Calculated properties

Q: What does r2SCAN give for monoclinic NaInAs2O7 [#15]?
A: The distance to the convex hull is 0.0 meV/atom, the cohesion energy is 4.29 eV/atom and the mass per unit volume is 4.51 g/cm3.

Task: estimate the r2SCAN result for trigonal KAgIrF6 [#149].
Answer: formation energy from the elements -1.93 eV/atom

Task: estimate the r2SCAN-L result for trigonal PdNi4Cu4In3 [#156] (at 3 GPa).
Answer: electronic density of states near the Fermi level (within about 0.4 eV) 0.520 states/eV per atom

Task: estimate the HSE06 result for Hf on Si's site in amorphous Hf2Si2O5N2 (remark: this method missed its lab check in oxides; a learned potential made the glass; only 3 of 6 sites gave a value).
Answer: SD of vertical charge transition level from E_VBM across defect sites (q: +1 → 0) 0.10 eV and SD of vertical charge transition level from E_VBM across defect sites (q: -1 → 0) 0.75 eV

Task: estimate the r2SCAN+rVV10 result for rhombohedral Ba6MgZnSe8 [#155].
Answer: formation energy from the elements -2.03 eV/atom

Q: What does r2SCAN give for Sr2ScO3F [P4/nmm]?
A: The DOS effective mass md* of the conduction band is 0.50 m0, the Nc at 300 K is 8.9e+18 cm^-3, the ΔE to next CB is 0.40 eV, the mh* is 1.8 m0, the valence-band density-of-states effective mass is 3.9 m0 and the effective density of states at the valence band edge at 300 K is 1.9e+20 cm^-3.

Q: What does r2SCAN+rVV10 give for rhombohedral TlYTe2(0001) [#166] (outermost layer half a plane of Tl, subsurface Te, from the bulk band edges)?
A: The surface IP is 3.36 eV.

Task: estimate the r2SCAN result for tetragonal Sr2MgRh4Bi3 [#115].
Answer: interband contribution to ε2 at 3 eV 6.5 and interband contribution to ε2 at 5 eV 6.0

Q: What does r2SCAN give for orthorhombic MgGaSnS4 [#74] (remark: metallic, and in good metals electrons carry most of the heat)?
A: The Pugh ratio (K/G) is 2.31, the longitudinal sound velocity is 5.51 km s⁻¹, the transverse sound velocity is 2.89 km s⁻¹, the vm is 3.23 km s⁻¹, the T_Debye is 347 K and the minimum lattice thermal conductivity is 0.82 W/m·K.

Task: estimate the r2SCAN result for BaCu9Ge4 [I4/mcm].
Answer: interband contribution to ε2 at 0.5 eV 40, interband contribution to ε2 at 0.75 eV 46, interband contribution to ε2 at 1 eV 55, interband contribution to ε2 at 1.25 eV 42, interband contribution to ε2 at 1.5 eV 34 and interband contribution to ε2 at 2 eV 29

Q: What does r2SCAN give for Ca8Mg2Pt [C2/m]?
A: The 44 component of the elastic stiffness tensor in Voigt notation is 9.3 GPa, the 55 component of the elastic stiffness tensor in Voigt notation is 11.1 GPa, the 66 component of the elastic stiffness tensor in Voigt notation is 13.3 GPa, the 15 component of the elastic stiffness tensor in Voigt notation is -2.8 GPa, the 25 component of the elastic stiffness tensor in Voigt notation is 4.9 GPa and the 35 component of the elastic stiffness tensor in Voigt notation is -3.7 GPa.

Task: estimate the r2SCAN result for tetragonal HfNbMo [#107].
Answer: C_abs/V of a small sphere in water (400–700 nm) 10 μm²/μm³ and C_abs/V of a small sphere in water (700–1350 nm) 5.6 μm²/μm³

Task: estimate the r2SCAN+rVV10 result for Pb2ZrTiO6(110) [perovskite (100)] covered by Li2Se(110).
Answer: work of separation 0.986 J/m2, minimum distance across the interface d_min 1.99 Å and interface dipole potential step ΔV 1.10 eV

Task: estimate the r2SCAN+rVV10 result for monoclinic Sn6P2TeSe3 [#12].
Answer: interband contribution to ε2 at 3 eV 19 and interband contribution to ε2 at 5 eV 4.2

Task: estimate the r2SCAN result for tetragonal Co4AgRu5 [#123] (in the Co4AgAl5 lattice).
Answer: net magnetic moment μ 1.25 μB/atom

Task: estimate the LDA result for TlInB2O6 [R-3] (-3% biaxial strain in the (11-20) plane).
Answer: hole effective mass (harmonic mean over directions) 1.236 m0, energy relative to the unstrained structure 14.89 meV/atom and avg. in-plane stress (+ = tension) -7.610 GPa

Q: What does rVV10 give for Sn3S5Se [P31m]?
A: The formation energy from the elements is -0.46 eV/atom.

Task: estimate the r2SCAN+rVV10 result for glassy As10Ge15Se29Te46 (remark: a learned potential made the glass).
Answer: dens. 4.99 g/cm3

Q: What does MACE-MPA-0 (machine-learned potential) give for orthorhombic Cu2AuGaSe2S2 [#42] ((1+1) SL)?
A: The θD from elastic constants is 193.4 K.

Task: estimate the r2SCAN+rVV10 result for Co2IrBi [Pmmn].
Answer: mass per unit volume 12.37 g/cm3, formation energy ΔEcp relative to the most competing phases 152 meV/atom, cohesion energy 4.90 eV/atom and D(EF) 0.73 per eV per atom

Q: What does r2SCAN give for hexagonal U2PdGa3(21-30) [#194]?
A: The surface energy σ is 1.45 J/m2.

Task: estimate the r2SCAN result for hexagonal Mg2AuAl [#194].
Answer: formation energy from the elements -0.41 eV/atom

Task: estimate the HSE06 result for orthorhombic CaZr2TeO8 [#65] (under biaxial strain of +3% in the (001) plane, other dimensions fixed).
Answer: theoretical smallest direct gap 3.968 eV, energy relative to the unstrained structure 26.82 meV/atom and avg. in-plane stress (+ = tension) 10.47 GPa

Task: estimate the r2SCAN result for monoclinic Ba16OsW7O40 [#8].
Answer: modulus of rigidity 46 GPa and elastic modulus 119 GPa